r2SCAN predicts that Sc6NiRu5 (Immm) has a shear modulus of 61.1 GPa, a Young's modulus of 161 GPa, a Poisson ratio of 0.32, a density of 7.14 g/cm³, a hydrostatic bulk modulus of 145 GPa and a universal anisotropy index of 0.40.

r2SCAN gives AgNb3O8 (Ibam) a shear modulus of 53 GPa and a Young's modulus of 145 GPa.

r2SCAN predicts that YScAs (P4/nmm) has a shear modulus of 58.3 GPa, a Young's modulus of 142 GPa, a Poisson ratio of 0.22, a density of 5.19 g/cm³, a hydrostatic bulk modulus of 82.9 GPa and a universal anisotropy index of 0.14.

r2SCAN+rVV10 gives BaSrPtSi (R3m) a shear modulus of 8.1 GPa, a Young's modulus of 21.6 GPa, a Poisson ratio of 0.34, a density of 5.46 g/cm³, a hydrostatic bulk modulus of 21.0 GPa and a universal anisotropy index of 8.8.

r2SCAN predicts that SrYIn4O8 (R3m) has a shear modulus of 34.5 GPa, a Young's modulus of 95.0 GPa, a Poisson ratio of 0.38, a density of 6.00 g/cm³, a hydrostatic bulk modulus of 127 GPa and a universal anisotropy index of 0.35.

r2SCAN+rVV10 gives Ag2CuGeSe4 (I-42m) a shear modulus of 15 GPa and a Young's modulus of 42 GPa.

r2SCAN gives Zr6TiNb (I4/mmm) a shear modulus of 21.5 GPa, a Young's modulus of 59.6 GPa, a Poisson ratio of 0.39, a density of 6.51 g/cm³, a hydrostatic bulk modulus of 87.7 GPa and a universal anisotropy index of 0.87.

r2SCAN predicts that RuMo2S4 (P-1) has a shear modulus of 35.9 GPa, a Young's modulus of 88.1 GPa, a Poisson ratio of 0.23, a density of 5.11 g/cm³, a hydrostatic bulk modulus of 52.9 GPa and a universal anisotropy index of 2.1.

r2SCAN predicts that La2Au3Al6 (P-62m) has a shear modulus of 35.3 GPa, a Young's modulus of 94.0 GPa, a Poisson ratio of 0.33, a density of 7.38 g/cm³, a hydrostatic bulk modulus of 91.9 GPa and a universal anisotropy index of 0.70.

r2SCAN+U predicts that Ca5Cr3O13 (P1) has a shear modulus of 30.7 GPa, a Young's modulus of 80.6 GPa, a Poisson ratio of 0.31, a density of 3.31 g/cm³, a hydrostatic bulk modulus of 68.8 GPa and a universal anisotropy index of 0.33.

r2SCAN+rVV10 predicts that Rb2NpS4 (I4/mmm) has a shear modulus of 13.5 GPa, a Young's modulus of 35.6 GPa, a Poisson ratio of 0.32, a density of 4.15 g/cm³, a hydrostatic bulk modulus of 32.2 GPa and a universal anisotropy index of 6.4.

r2SCAN+U gives BiMn2InO6 (R3) a shear modulus of 63.6 GPa, a Young's modulus of 166 GPa, a Poisson ratio of 0.31, a density of 7.39 g/cm³, a hydrostatic bulk modulus of 137 GPa and a universal anisotropy index of 0.22.

r2SCAN gives CaLa6Mg5 (Cmmm) a shear modulus of 18.1 GPa, a Young's modulus of 45.6 GPa, a Poisson ratio of 0.26, a density of 4.21 g/cm³, a hydrostatic bulk modulus of 31.6 GPa and a universal anisotropy index of 3.5.

r2SCAN+rVV10 predicts that Al4SnTe7 (Pmn2_1) has a shear modulus of 13.3 GPa, a Young's modulus of 33.0 GPa, a Poisson ratio of 0.24, a density of 4.57 g/cm³, a hydrostatic bulk modulus of 21.4 GPa and a universal anisotropy index of 0.57.

r2SCAN gives Y3Zr2N4 (C2/m) a shear modulus of 111 GPa and a Young's modulus of 270 GPa.

r2SCAN+rVV10 predicts that CuCdScO3 (R3m) has a shear modulus of 26 GPa and a Young's modulus of 73 GPa.

r2SCAN predicts that TaW2Mo5 (I4/mmm) has a shear modulus of 130 GPa, a Young's modulus of 336 GPa, a Poisson ratio of 0.30, a density of 13.4 g/cm³, a hydrostatic bulk modulus of 277 GPa and a universal anisotropy index of 0.18.

r2SCAN predicts that Ba2YOsO6 (Fm-3m) has a shear modulus of 84.8 GPa, a Young's modulus of 215 GPa, a Poisson ratio of 0.27, a density of 7.36 g/cm³, a hydrostatic bulk modulus of 153 GPa and a universal anisotropy index of 0.39.

r2SCAN predicts that Hf4C2SeS (P-6m2) has a shear modulus of 125 GPa, a Young's modulus of 304 GPa, a Poisson ratio of 0.21, a density of 11.5 g/cm³, a hydrostatic bulk modulus of 175 GPa and a universal anisotropy index of 0.06.

r2SCAN gives Ta8NbW2 (C2/m) a shear modulus of 70.3 GPa, a Young's modulus of 190 GPa, a Poisson ratio of 0.35, a density of 16.4 g/cm³, a hydrostatic bulk modulus of 216 GPa and a universal anisotropy index of 0.02.

r2SCAN gives Fe4ZnGa (C2/m) a shear modulus of 72 GPa and a Young's modulus of 187 GPa.

r2SCAN+rVV10 predicts that N2O4 (P2_1/c) has a shear modulus of 7.2 GPa, a Young's modulus of 18.2 GPa, a Poisson ratio of 0.27, a density of 2.09 g/cm³, a hydrostatic bulk modulus of 13.1 GPa and a universal anisotropy index of 2.1. Experiment gives N2O4 (ionic nitrosonium nitrate) a bulk modulus of 45 GPa (zero-pressure value from equation of state). Experiment gives N2O4 (solid, Im-3) a density of 1.979 g/cm³ (78 K).

r2SCAN gives RbAl6Si2F27 (P-6m2) a shear modulus of 23 GPa and a Young's modulus of 58 GPa.

r2SCAN+rVV10 gives uzonite (As4S5) a shear modulus of 8.5 GPa, a Young's modulus of 21.3 GPa, a Poisson ratio of 0.25, a density of 3.36 g/cm³, a hydrostatic bulk modulus of 14.2 GPa and a universal anisotropy index of 0.64. In experiments on As4S5 (P21/m), the density is 3.41 g/cm³ (uzonite, from X-ray cell).